| Formula | Space group | Theory | Remark | Result |
|---|---|---|---|---|
| LiVPO4F | P-1 | r2SCAN+U | - | magnetic moment 2.0 μB per formula unit |
| CuNiRh4 | P3m1 | PBEsol+SOC | another spin order may be lower | magnetic moment 1.52 μB per formula unit |
| TiCuTlF7 | P2_1 | r2SCAN+U | - | magnetic moment 0.00 μB per formula unit |
| WSnO4 | C2 | r2SCAN | - | net moment 0.00 μB/formula unit |
| Cu4Te4I | Immm | r2SCAN+rVV10 | - | net moment 0.00 μB/formula unit |
| Co4MnGd | F-43m | LDA+U | not the ground state | net moment 14.55 μB/formula unit |
| GaLiSe2 | Pna2_1 | r2SCAN+rVV10 | - | net moment per formula unit 0.00 μB |
| Lu2Y2AgAu3 | P-4m2 | r2SCAN | - | magnetic moment per formula unit 0.00 μB |